Formula  Space group  Method  Result
Cs4Ag3NpBr12  Im-3m  r2SCAN+U  field gradient Vzz (Cs) 3.50 ×10²¹ V/m²; field gradient's asymmetry (Cs) 0.00; quadrupole coupling size (Cs) 0.291 MHz; highest NQR line (Cs) 0.062 MHz; field gradient Vzz (Ag) -0.74 ×10²¹ V/m²; field gradient's asymmetry (Ag) 0.00
WO(P2O7)  C2/m  r2SCAN+rVV10  field gradient Vzz (W) -10.5 ×10²¹ V/m²; field gradient's asymmetry (W) 0.89
Zr3Ni3As4  I-43d  r²SCAN  field gradient Vzz (Zr) 5.64 ×10²¹ V/m²; field gradient's asymmetry (Zr) 0.00; quadrupole coupling size (Zr) 24.0 MHz; highest NQR line (Zr) 7.20 MHz; field gradient Vzz (Ni) 0.92 ×10²¹ V/m²; field gradient's asymmetry (Ni) 0.00
Ga(NO2)(NO3)4  C2  r2SCAN+rVV10  field gradient Vzz (Ga) -2.72 ×10²¹ V/m²; field gradient's asymmetry (Ga) 0.04; quadrupole coupling size (Ga) 11.3 MHz; highest NQR line (Ga) 5.63 MHz
Ca2Pt2In3Ge  Cm  r²SCAN  field gradient Vzz (Ge) 7.91 ×10²¹ V/m²; field gradient's asymmetry (Ge) 0.54; quadrupole coupling size (Ge) 37.5 MHz; highest NQR line (Ge) 6.10 MHz
ScMgZr  P4/nmm  r²SCAN  field gradient Vzz (Sc) 0.03 ×10²¹ V/m²; field gradient Vzz (Mg) -0.08 ×10²¹ V/m²; field gradient's asymmetry (Mg) 0.00; quadrupole coupling size (Mg) 0.390 MHz; highest NQR line (Mg) 0.117 MHz; field gradient Vzz (Zr) 3.43 ×10²¹ V/m²
Sr2AgGa7  P-4m2  r²SCAN  field gradient Vzz (Sr) -1.99 ×10²¹ V/m²; field gradient's asymmetry (Sr) 0.85; quadrupole coupling size (Sr) 14.7 MHz; highest NQR line (Sr) 2.30 MHz; field gradient Vzz (Ag) -4.61 ×10²¹ V/m²; field gradient's asymmetry (Ag) 0.00
FrBaTaS4  P21/m  r2SCAN+rVV10  field gradient Vzz (Ta) -10.9 ×10²¹ V/m²; field gradient's asymmetry (Ta) 0.42; quadrupole coupling size (Ta) 833 MHz; highest NQR line (Ta) 175 MHz
TiV2C3  C2/m  r²SCAN  field gradient Vzz (Ti) 0.44 ×10²¹ V/m²; field gradient's asymmetry (Ti) 0.39; quadrupole coupling size (Ti) 2.64 MHz; highest NQR line (Ti) 0.557 MHz
BaScGa  P4/nmm  r²SCAN  field gradient Vzz (Ba) -0.99 ×10²¹ V/m²; field gradient's asymmetry (Ba) 0.00; quadrupole coupling size (Ba) 5.64 MHz; highest NQR line (Ba) 2.82 MHz; field gradient Vzz (Sc) 2.63 ×10²¹ V/m²; field gradient's asymmetry (Sc) 0.00
Pd5Ga  Cmmm  r²SCAN  field gradient Vzz (Ga) 1.50 ×10²¹ V/m²; field gradient's asymmetry (Ga) 0.88; quadrupole coupling size (Ga) 6.20 MHz; highest NQR line (Ga) 3.48 MHz
InTa4Se4S4  F-43m  r²SCAN  field gradient Vzz (In) 0.00 ×10²¹ V/m²; field gradient Vzz (Ta) 2.42 ×10²¹ V/m²; field gradient's asymmetry (Ta) 0.00; quadrupole coupling size (Ta) 186 MHz; highest NQR line (Ta) 39.8 MHz; field gradient Vzz (Se) 12.0 ×10²¹ V/m²
Mg2Au3Al  Cmmm  r²SCAN  field gradient Vzz (Mg) 0.33 ×10²¹ V/m²; field gradient's asymmetry (Mg) 0.07; quadrupole coupling size (Mg) 1.59 MHz; highest NQR line (Mg) 0.475 MHz; field gradient Vzz (Al) -0.68 ×10²¹ V/m²; field gradient's asymmetry (Al) 0.21
Cs2Cd2Te2S  C2/m  r2SCAN+rVV10  field gradient Vzz (Te) -13.3 ×10²¹ V/m²; field gradient's asymmetry (Te) 0.81; field gradient Vzz (S) 13.7 ×10²¹ V/m²; field gradient's asymmetry (S) 0.08; quadrupole coupling size (S) 23.0 MHz; highest NQR line (S) 11.5 MHz
AmScSb  P4/nmm  r2SCAN+rVV10  field gradient Vzz (Sc) 0.46 ×10²¹ V/m²; field gradient's asymmetry (Sc) 0.00; quadrupole coupling size (Sc) 2.46 MHz; highest NQR line (Sc) 0.527 MHz; field gradient Vzz (Sb) 2.20 ×10²¹ V/m²; field gradient's asymmetry (Sb) 0.00
LiIn2CrCl6  Fm-3m  r2SCAN+U  field gradient Vzz (Li) 0.00 ×10²¹ V/m²; field gradient Vzz (In) 0.00 ×10²¹ V/m²; field gradient Vzz (Cr) 0.00 ×10²¹ V/m²; field gradient Vzz (Cl) 11.7 ×10²¹ V/m²; field gradient's asymmetry (Cl) 0.00; quadrupole coupling size (Cl) 23.1 MHz
Pd4CuSb2  P4/mmm  r²SCAN  field gradient Vzz (Pd) 2.34 ×10²¹ V/m²; field gradient's asymmetry (Pd) 0.37; quadrupole coupling size (Pd) 37.4 MHz; highest NQR line (Pd) 10.9 MHz; field gradient Vzz (Cu) 0.52 ×10²¹ V/m²; field gradient's asymmetry (Cu) 0.00
AuSb2As  Cm  r²SCAN  field gradient Vzz (As) 1.13 ×10²¹ V/m²; field gradient's asymmetry (As) 0.52; quadrupole coupling size (As) 8.51 MHz; highest NQR line (As) 4.44 MHz
YPt5Ge  P4/mmm  r²SCAN  field gradient Vzz (Y) -1.51 ×10²¹ V/m²; field gradient's asymmetry (Y) 0.00; field gradient Vzz (Ge) 2.01 ×10²¹ V/m²; field gradient's asymmetry (Ge) 0.00; quadrupole coupling size (Ge) 9.50 MHz; highest NQR line (Ge) 1.58 MHz
NaLi2TaO4  I-42m  r²SCAN  field gradient Vzz (Na) 0.83 ×10²¹ V/m²; field gradient's asymmetry (Na) 0.00; quadrupole coupling size (Na) 2.09 MHz; highest NQR line (Na) 1.04 MHz; field gradient Vzz (Li) 0.25 ×10²¹ V/m²; field gradient's asymmetry (Li) 0.00
Y11Rh4In9  Cmmm  r²SCAN  field gradient Vzz (Rh) 15.9 ×10²¹ V/m²; field gradient's asymmetry (Rh) 0.48
Rb3LaY2Te6  C2/m  r2SCAN+rVV10  field gradient Vzz (La) 2.12 ×10²¹ V/m²; field gradient's asymmetry (La) 0.11; quadrupole coupling size (La) 10.6 MHz; highest NQR line (La) 2.27 MHz; field gradient Vzz (Y) 0.24 ×10²¹ V/m²; field gradient's asymmetry (Y) 0.35
Li2AgTcCl8  C2/m  r²SCAN  field gradient Vzz (Tc) 0.41 ×10²¹ V/m²; field gradient's asymmetry (Tc) 0.25; quadrupole coupling size (Tc) 1.29 MHz; highest NQR line (Tc) 0.214 MHz
NbPt5Al  P4/mmm  r²SCAN  field gradient Vzz (Nb) 1.07 ×10²¹ V/m²; field gradient's asymmetry (Nb) 0.00; quadrupole coupling size (Nb) 8.29 MHz; highest NQR line (Nb) 1.38 MHz; field gradient Vzz (Al) 0.24 ×10²¹ V/m²; field gradient's asymmetry (Al) 0.00